First-principles data

DFT-r2SCAN predicts that monoclinic LiTaSiO5 [C2/c] has a unit-cell volume (32 atoms) of 382.4 Å³.

DFT-r2SCAN predicts that monoclinic Cu3Co2IrO6 [C2/m] has a unit-cell volume of 253.9 Å³ and a number of atoms in the cell of 24.

N12 predicts that monoclinic Zr4CO3 [P2/m] has a unit-cell volume of 95.70 Å³, a number of atoms in the cell of 8 and a volume per atom of 11.96 Å³.

r2SCAN-L gives tetragonal ZnCd3S4 [I-42m] a unit-cell volume of 383.5 Å³ and a number of formula units Z of 2.

DFT-PBEsol predicts that Cr4C3N [Pm-3m] (remark: not the ground state) has a unit-cell volume of 66.30 Å³ and a number of atoms in the cell of 8.

DFT-PBEsol predicts that Sr2AsNbO6 [P4/mmm] has a unit-cell volume (10 atoms) of 133.8 Å³.

DFT-r2SCAN gives Mn2PtB2 [Cmmm] a unit-cell volume (Z = 2) of 106.9 Å³.

GFN1-xTB (tight binding) predicts that tetragonal TiPd7 [I4/mmm] has a unit-cell volume of 246.6 Å³ and a number of atoms in the cell of 16.

DFT-r2SCAN gives orthorhombic Hf2CoNi [Amm2] a unit-cell volume (Z = 2) of 126.7 Å³.

DFT-PBEsol gives monoclinic SrZnInGa2 [C2] a unit-cell volume of 216.3 Å³ and a number of atoms in the cell of 10.

DFT-PBEsol predicts that tetragonal UBiTe [P4/nmm] has a unit-cell volume (Z = 2) of 168.7 Å³.

DFT-PBEsol predicts that orthorhombic CoPd2Se2 [Ibam] has a unit-cell volume (Z = 4) of 306.2 Å³.

DFT-PBEsol gives orthorhombic Li3NbS2Se2 [Cmm2] a unit-cell volume (16 atoms) of 459.2 Å³.

DFT-HSE06 gives cubic Be4SO3 [P-43m] a unit-cell volume of 68.19 Å³ and a number of formula units Z of 1.

r2SCAN+D3(BJ) gives rhombohedral C2BiSbO6 [R3m] a unit-cell volume (hexagonal axes, Z = 3) of 393.8 Å³.

DFT-PBE predicts that Sc2Cd2CP2 [P-6m2] has a unit-cell volume (Z = 1) of 136.5 Å³.

SevenNet-l3i5 (machine-learned potential) gives monoclinic PbMg3Se2Te2 [Pm] a unit-cell volume of 541.1 Å³ and a number of formula units Z of 2.

PET-OMAD-S (machine-learned potential) gives monoclinic Mg4Te3S [Cm] a unit-cell volume (16 atoms) of 484.0 Å³ and a volume per atom of 30.25 Å³.

DFT-HSE06 gives orthorhombic BaLaGaO4 [P2_12_12_1] a unit-cell volume (28 atoms) of 429.0 Å³ and a volume per atom of 15.32 Å³.

DFT-PBEsol gives triclinic GaAlSTeSe [P1] a unit-cell volume of 258.8 Å³ and a number of formula units Z of 2.

DFT-r2SCAN gives cubic Mn4Si3 [I-43d] a unit-cell volume of 373.5 Å³ and a number of formula units Z of 4.

DFT-r2SCAN predicts that Sc2Fe [I4/mmm] has a unit-cell volume (6 atoms) of 111.7 Å³ and a volume per atom of 18.61 Å³.

DFT-PBEsol gives tetragonal Ti5Co4Cu [P4/mmm] a unit-cell volume of 129.4 Å³ and a number of atoms in the cell of 10.

r2SCAN+rVV10 predicts that hexagonal AlN [P6_3/mmc] has a unit-cell volume of 61.21 Å³ and a number of formula units Z of 2.

PET-OMat-S (machine-learned potential) gives rhombohedral Cd2Zn2S3Te [R3m] a unit-cell volume (hexagonal axes) of 605.0 Å³, a number of formula units Z of 3 and a volume per atom of 25.21 Å³.

r2SCAN+D3(BJ)-ATM predicts that LiVO3 [Cm] has a unit-cell volume of 149.7 Å³ and a number of atoms in the cell of 10.

r2SCAN+rVV10 predicts that triclinic Cu3InAlBi3 [P-1] has a unit-cell volume (80 atoms) of 1905 Å³.

DFT-PBEsol predicts that tetragonal BiRuO3 [P4mm] has a unit-cell volume (Z = 1) of 62.80 Å³.

PET-OMat-S (machine-learned potential) predicts that trigonal Pb2CdSe3 [P-3m1] has a unit-cell volume of 166.9 Å³ and a number of formula units Z of 1.

r2SCAN+U predicts that orthorhombic Sr4MnTiO8 [Cmmm] has a unit-cell volume of 369.3 Å³, a number of atoms in the cell of 28 and a volume per atom of 13.19 Å³.

DFT-r2SCAN predicts that monoclinic IrNi2CuPtAl5 [Cm] has a unit-cell volume of 281.1 Å³, a number of formula units Z of 2 and a volume per atom of 14.06 Å³.

DFT-PBEsol gives tetragonal SrPd2Au4 [I4/mmm] a unit-cell volume of 260.0 Å³, a number of formula units Z of 2 and a volume per atom of 18.57 Å³.